Calculated properties

vanadium(IV) chloride (space group P-1) by r2SCAN+U+rVV10 shifted to the HSE06 gap → refractive index n (λ → ∞) 1.89, high-frequency relative permittivity 3.56, refractive index at 589 nm 2.03, zero-frequency electronic birefringence Δn(0) 0.016, birefringence at 589 nm 0.089, direct optical absorption onset E_onset at 1 μm⁻¹ 2.21 eV
PdPbF6 (space group R-3m) by DFT (PBEsol) → volume 13 A^3/atom
CuTi3S6 (space group R-3) by r2SCAN meta-GGA → absolute value of eQV_zz/h at the sulfur nucleus 5.49 MHz, highest nuclear quadrupole resonance frequency of sulfur 2.75 MHz
MnHf(AsO4)2 (space group I-4m2) by r2SCAN+U → As–O nearest-neighbor distance 1.68 angstrom, Hf–O nearest-neighbor distance 2.13 angstrom, Mn–O nearest-neighbor distance 2.18 angstrom